DFT results

Calculations on NaCd₂MoF₈ in Cmmm with r²SCAN+U yield a Cd 4d electron count per atom (filled states) of 9.9, a Cd 4d-band center vs. VBM (occupied states) of -6.74 eV, a Mo 4d electron count per atom (filled states) of 3.8, a Mo 4d-band center vs. VBM (occupied states) of -2.24 eV, a F 2p electron count per atom (filled states) of 5.7 and a F 2p-band center vs. VBM (occupied states) of -3.93 eV.

Calculations on NbCoNiAl in F4̄3m with DFT (PBEsol) yield an atomic volume of 12.8 Å³ per atom.

With r2SCAN meta-GGA, we obtain for MnCo₄Al₅ in P4/mmm an atomic volume of 11.8 Å³ per atom.

With DFT (PBEsol), we obtain for ScHf₂Cu₃ in P4/mmm (constrained to the ScHf₂Rh₃ lattice) a calculated band-gap energy of 0.00 eV.

Calculations on a hydrogen interstitial defect (Hᵢ) in 2H-molybdenum diselenide with r²SCAN+rVV10 with HSE06 band edges yield a zero-phonon line energy E_ZPL for capture of a hole by the defect with charge 0 of 1.05 eV, a Franck–Condon shift for hole capture at charge 0 of 0.14 eV, a mean phonon energy ħω for hole capture at q = 0 of 25 meV, a lower-bound estimate of the Huang–Rhys parameter S for hole trapping in charge state 0 of 5.5, a classical hole capture barrier (q = 0) of 1.50 eV and a photoluminescence peak energy for radiative recombination of a valence-band hole with the defect in charge state 0 of 0.91 eV.

Calculations on Y₂Co₃Ni in R3̄m with r2SCAN meta-GGA yield a real dielectric function ε_1(633 nm) of -1.8 and an imaginary part of the dielectric constant at a wavelength of 633 nm of 21.

With r2SCAN meta-GGA, we obtain for Li₁₀N₃Br in P6̄m2 a hull distance of 0.0 meV atom⁻¹, a cohesive energy (E_coh) of 2.89 eV atom⁻¹ and a theoretical density of 1.76 g/cm3.

Calculations on electrons as charge carriers in Th3P4-type hafnium(IV) nitride with r²SCAN+SOC yield a S (900 K, doping 1e+18 cm⁻³) of -581 uV/K, a S (900 K, doping 1e+19 cm⁻³) of -385 uV/K, a S (900 K, doping 1e+20 cm⁻³) of -197 uV/K and a S (900 K, doping 1e+21 cm⁻³) of -65 uV/K.

Calculations on Ca3Mn2W2O12 in P1 with r²SCAN+U shifted to the HSE06 gap yield a direct-transition absorption onset at α = 1 × 10⁴ cm⁻¹ of 2.86 eV, a calculated absorption edge offset above E_g of 0.22 eV, a direct-transition absorption onset at α = 10 × 10⁴ cm⁻¹ of 4.03 eV, an α at 589 nm (direct transitions only) of 0.00 per μm and an ideal solar cell efficiency for a 0.5 μm thick absorber with direct absorption only of 5.4 %.

Calculations on LiBa₃Mo₂O₉ in P3̄m1 with r²SCAN+U yield an on-site magnetic moment m_Mo of 0.28 Bohr magnetons.

With r²SCAN+U and HSE06, we obtain for Sr2HoMoO6 in P21/c a frequency of the most intense IR-active phonon of 516 cm-1, an absolute infrared intensity of the most intense band of 1658 km/mol, a sum of infrared (IR) band intensities of 12138 km/mol and a maximum polar-mode LO frequency ω_LO of 731 cm-1.

Calculations on a neutral Ga vacancy (site 1 of 3) in In3Ga3Al2Sb8 in Cm (48-atom cell, from the pure elements) with r²SCAN+D4+SOC (remark: doubtful: it includes the strain energy of another functional's geometry) yield an E_f of 2.27 eV.

Calculations on L12 Zr₃Al with r2SCAN meta-GGA yield a Δ_SC of 0.10 meV, a London length λ_L of 63 nm, a SC coherence length (ξ) of 580 nm, a γ (with electron-phonon mass enhancement) of 9.1 mJ/(K² mol of formula units), a sum of the spin-up and spin-down DOS at the Fermi energy of 0.67 per eV per atom and a ħΩ_p of 3.7 eV.

Calculations on K₂Al₂O(OH)₆ in Aea2 with r²SCAN shifted to the HSE06 gap yield a direct-transition absorption onset at α = 1 × 10⁴ cm⁻¹ of 6.89 eV, a calculated absorption edge offset above E_g of 0.49 eV, a direct-transition absorption onset at α = 10 × 10⁴ cm⁻¹ of 7.63 eV, an α at 589 nm (direct transitions only) of 0.00 per μm and an ideal solar cell efficiency for a 0.5 μm thick absorber with direct absorption only of 0.0 %.

With MN12-SX, we obtain for tetragonal silicon disulfide (uniaxial strain ε = -0.5% along [100]) a calculated band-gap energy of 4.12 eV.

With HSE06 hybrid DFT, we obtain for Bi2S3 in R-3c (+0.8% uniaxial strain along [0001]) a lowest zone-center optical phonon frequency (negative if imaginary) of 26.84 cm-1.